Sr2Ge3O8 [C2/m], As on Ge's site, site 2a at 0 0 0, in the growth that favours it most / r2SCAN with HSE06 band edges / E_form (E_F at midgap) 0.12 eV
spinel Y2ZnSe4, Se(i) defect, at the defect's most favorable μ limit / r2SCAN+rVV10 with HSE06 band edges / E_form (E_F at midgap) 1.70 eV
cubic Mg3HgS4 [P-43m, no. 215], N(S) defect, at the defect's most favorable μ limit / r2SCAN with HSE06 band edges / E_form (E_F at midgap) 3.75 eV
K3AlP2 [P-1], Sm on K's site, site 2i at 0.16 0.08 0.81, in the growth that favours it most / r2SCAN+rVV10 with HSE06 band edges / E_form (E_F at midgap) 1.15 eV
ThNBr [P4/nmm], Se on Br's site, in the growth that favours it most / r2SCAN+rVV10 with HSE06 band edges (remark: further charges may be stable) / E_form (E_F at midgap) 0.27 eV
trigonal Ag2InAlO4 [P-3m1, no. 164], In(Ag) defect, atomic chemical potentials pinned by the products of host decomposition / r2SCAN with HSE06 band edges (remark: further charges may be stable) / E_form (E_F at midgap) 3.03 eV
rhombohedral Bi2Te3 [R-3m, no. 166], v(Te) defect, Wyckoff position 6c at (0, 0, 0.21), growth conditions giving the defect its lowest formation energy / r2SCAN+rVV10 with HSE06 band edges (remark: further charges may be stable) / E_form (E_F at midgap) 1.17 eV
orthorhombic BaTb2S4 [Pnma, no. 62], F(S) defect, Wyckoff position 4c at (0.48, 0.25, 0.28), growth conditions giving the defect its lowest formation energy / r2SCAN+rVV10 with HSE06 band edges / E_form (E_F at midgap) -0.28 eV